At the r2SCAN level, AgCaSeF in P4/nmm, tetragonal shows a bulk modulus K of 66 GPa.
At the r2SCAN level, LaHfTaO6 in P-31c shows a Hf quadrupolar coupling constant CQ (absolute value) of 883 MHz, a highest-frequency Hf NQR line of 189 MHz, an electric field gradient Vzz at Ta of 6.61 ×10²¹ V/m², an asymmetry parameter of the electric field gradient at Ta of 0.00, a Ta quadrupolar coupling constant CQ (absolute value) of 506 MHz and a highest-frequency Ta NQR line of 109 MHz.
According to evGW0@r2SCAN, CdTiO3 (cadmium titanate) in R3c, rhombohedral (at the lattice parameters of MgTiO3) has a calculated energy band gap of 4.4 eV. When unstrained CdTiO3 (phase not stated) is measured, the band gap is 2.8 eV.
At the r2SCAN level, fergusonite LuNbO4 in C2/c (-1% biaxial strain in the (001) plane) shows a lowest zone-centre optic mode frequency (negative when imaginary) of 116.4 cm-1.
At the r2SCAN level, AlY2B2 in Cmmm, orthorhombic shows an imaginary part of the interband dielectric function at 0.5 eV of 38, an imaginary part of the interband dielectric function at 0.75 eV of 21, an imaginary part of the interband dielectric function at 1 eV of 16, an imaginary part of the interband dielectric function at 1.25 eV of 14, an imaginary part of the interband dielectric function at 1.5 eV of 16 and an imaginary part of the interband dielectric function at 2 eV of 14.
According to PBE0, C on O's site next to Ca on Ga's site in beta-Ga2O3 in C2/m (remark: the host may rearrange around C_O–Ca_Ga(+1)) has a donor level (+1/0) above Ev of 3.34 eV.
According to r2SCAN+rVV10, BaSb2O4 in C2/m, monoclinic has a nearest-neighbour Sb–O distance of 1.91 Å and a nearest-neighbour Ba–O distance of 2.66 Å.
According to HSE06, an ordered In0.5Al0.5P0.5Sb0.5(010) slab in Cc, monoclinic (t_film = 12.7 Å) has a surface energy of 0.6 J/m2.